- Ba2CdUS5 [Cmc2_1, No. 36]: r2SCAN+rVV10 shifted to the HSE06 gap calculated E_onset − E_g 0.13 eV, optical absorption edge at 10 μm⁻¹ (direct transitions only) 2.94 eV, α at 589 nm (direct transitions only) 0.00 per μm
- HfSeS [P3m1, No. 156]: HSE03 calculated energy band gap 1.27 eV
- Ta4GaInC2 [P-6m2, No. 187]: r²SCAN ab-plane electron-phonon resistivity at 300 K 17.07 μΩ-cm, phonon-limited resistivity along the c axis at 300 K 80.64 μΩ-cm, electron-phonon coupling constant λ 0.416, electron mean free path at 300 K 6.560 nm
- Ca3Pd2Al9 [Immm, No. 71]: r²SCAN 11 component of the elastic stiffness tensor in Voigt notation 156 GPa, 12 component of the elastic stiffness tensor in Voigt notation 46.6 GPa, 13 component of the elastic stiffness tensor in Voigt notation 37.7 GPa, 22 component of the elastic stiffness tensor in Voigt notation 129 GPa, 23 component of the elastic stiffness tensor in Voigt notation 38.8 GPa, 33 component of the elastic stiffness tensor in Voigt notation 130 GPa
- TiW (110) [bcc (110)] on top of BP (110): r2SCAN+rVV10 shortest nearest-neighbor distance across the interface 2.25 Å, interfacial dipole shift -0.45 eV
- TiRhPdGa [I-4m2, No. 119]: r²SCAN number of 3d electrons per titanium atom in filled states 2.8, titanium 3d band centre (filled states only, Fermi level at zero) -2.65 eV, number of 4d electrons per rhodium atom in filled states 8.3, rhodium 4d band centre (filled states only, Fermi level at zero) -3.13 eV, number of 4d electrons per palladium atom in filled states 9.2, palladium 4d band centre (filled states only, Fermi level at zero) -4.24 eV
- SnGeSe4 [I-4], 3 + 3 superlattice: r2SCAN+D3(BJ) median ħω of optical transitions 4.963 eV
- Ag2PdO2 [Immm], on the r2SCAN structure: HISS calculated energy band gap 1.75 eV
- orthorhombic calcium zirconate: r²SCAN (remark: without LO-TO splitting) highest Γ-point phonon frequency 769 cm-1
- LaTa3O9 [Pnma, No. 62]: r²SCAN main component V_zz of the EFG tensor at La 21.0 ×10²¹ V/m², La-site field-gradient asymmetry parameter 0.51, absolute value of eQV_zz/h at the lanthanum nucleus 105 MHz, position of the highest-frequency peak in the lanthanum NQR spectrum 21.8 MHz
- Y3AlS6 [Cmc2_1, No. 36]: HSE06 calculated lowest direct bandgap 3.21 eV
- In0.5625Ga0.4375As/In0.5625Al0.0625Ga0.375As0.8125Sb0.1875 on InP(001): HSE06 + spin-orbit coupling conduction band step from In0.5625Ga0.4375As to In0.5625Al0.0625Ga0.375As0.8125Sb0.1875 0.104 eV, valence band step from In0.5625Al0.0625Ga0.375As0.8125Sb0.1875 to In0.5625Ga0.4375As -0.226 eV, calculated E_g(In0.5625Ga0.4375As) 0.601 eV, calculated E_g(In0.5625Al0.0625Ga0.375As0.8125Sb0.1875) 0.480 eV
- VCrB3 [Cmcm]: r²SCAN Bader partial charge averaged over V sites 1.32 e, Bader partial charge averaged over Cr sites 0.86 e, Bader partial charge averaged over B sites -0.73 e
- V2Te2O9 [P2_1/c, No. 14], carbon at the oxygen position, on the 4e position, fractional coordinates 0.19, 0.64, 0.95: r2SCAN with HSE06 band edges (remark: further charges may be stable) E_ZPL (hole capture, initial charge +3) 2.31 eV, Franck–Condon shift for hole capture at charge +3 1.77 eV
- ZnAl2S4 [Fd-3m], interstitial S: r2SCAN with HSE06 band edges zero-phonon transition energy for electron capture by the q = +1 defect 2.44 eV, reorganization energy for electron capture by the q = +1 defect 0.59 eV, mean phonon energy ħω for electron capture at q = +1 33 meV, lower-bound Huang-Rhys factor for capture of an electron by the defect with charge +1 18.0, classical ΔE_b for nonradiative electron capture at charge +1 1.44 eV, peak emission energy E_em for electron capture at charge +1 (if radiative) 1.85 eV
- Sc4TiNi5 [P4/mmm, No. 123]: r²SCAN 11 component of the elastic stiffness tensor in Voigt notation 186 GPa, 12 component of the elastic stiffness tensor in Voigt notation 92.7 GPa, 13 component of the elastic stiffness tensor in Voigt notation 97.2 GPa, 33 component of the elastic stiffness tensor in Voigt notation 176 GPa, 44 component of the elastic stiffness tensor in Voigt notation 49.4 GPa, 66 component of the elastic stiffness tensor in Voigt notation 52.2 GPa
- Sc3C2 [Fddd, No. 70]: PBEsol ρ 3.41 g/cm³, signed distance to the hull of all other phases (positive above) 36 meV per atom, density of states at the Fermi energy 0.14 per eV per atom
- Fm-3m Ag(110) on R-3c Ni3C(01-12): r2SCAN+rVV10 W_sep 2.84 J/m², shortest nearest-neighbor distance across the interface 2.48 Å, contact potential V_c -0.320 eV
- Pb2GeZnTe4 [Cmmm, No. 65]: PBEsol D(E) averaged from about 0.2 eV below to about 0.2 eV above E_F 0.211 states/eV per atom
- K3NaTl2Br6 [C2/m]: r2SCAN+rVV10 Bader partial charge averaged over K sites 0.84 e, Bader partial charge averaged over Na sites 0.89 e, Bader partial charge averaged over Tl sites 0.66 e, Bader partial charge averaged over Br sites -0.79 e
- TaNbIr2Sn2 [Pm, No. 6]: r²SCAN energy above hull (E_hull) 0.0 meV per atom, cohesive energy 6.50 eV/atom, ρ 12.49 g/cm³, formation energy E_f calculated with spin–orbit coupling (SOC) -0.637 eV/atom
- ScInF6 [R-3, No. 148]: r²SCAN main component V_zz of the EFG tensor at Sc -0.33 ×10²¹ V/m², Sc-site field-gradient asymmetry parameter 0.00, absolute value of eQV_zz/h at the scandium nucleus 1.74 MHz, position of the highest-frequency peak in the scandium NQR spectrum 0.373 MHz, main component V_zz of the EFG tensor at In -0.65 ×10²¹ V/m², In-site field-gradient asymmetry parameter 0.00
- YFeGe2 [P2_1/m, No. 11]: r²SCAN Y 4d partial density of states at the Fermi level per eV per Y atom 0.50, Fe 3d partial density of states at the Fermi level per eV per Fe atom 0.83, Ge 4s partial density of states at the Fermi level per eV per Ge atom 0.034, Ge 4p partial density of states at the Fermi level per eV per Ge atom 0.22
- Co2MnGe [P4/mmm]: r²SCAN main component V_zz of the EFG tensor at Co 3.96 ×10²¹ V/m², Co-site field-gradient asymmetry parameter 0.61, absolute value of eQV_zz/h at the cobalt nucleus 40.2 MHz, position of the highest-frequency peak in the cobalt NQR spectrum 8.29 MHz, main component V_zz of the EFG tensor at Mn -4.24 ×10²¹ V/m², Mn-site field-gradient asymmetry parameter 0.00